First-principles data

We ran r2SCAN on NiMnScP2 (I-4m2, tetragonal) and found that its energy above the ground-state hull is 170 meV atom⁻¹, its E_coh per atom is 4.63 eV atom⁻¹, its DOS at the Fermi level is 0.32 per eV per atom, its γ_band is 3.85 mJ/(mol K²) and its ρ_calc is 5.41 g/cm^3.
When Ga3Fe2 (P-3m1, trigonal) is calculated with PBEsol+DMFT, the electronic specific-heat coefficient γ is 72.80 mJ/(mol K²).
When AlGa3Ag (Pmma, orthorhombic) is calculated with r2SCAN, the energy above the ground-state hull is 102 meV atom⁻¹, the E_coh per atom is 2.91 eV atom⁻¹, the DOS at the Fermi level is 0.30 per eV per atom, the γ_band is 3.50 mJ/(mol K²) and the ρ_calc is 6.35 g/cm^3.
We ran r2SCAN on TiCr2Se4 (C2/m, monoclinic) and found that its energy above the ground-state hull is 0.0 meV atom⁻¹, its E_coh per atom is 4.12 eV atom⁻¹, its DOS at the Fermi level is 0.11 per eV per atom, its γ_band is 1.82 mJ/(mol K²) and its ρ_calc is 5.46 g/cm^3.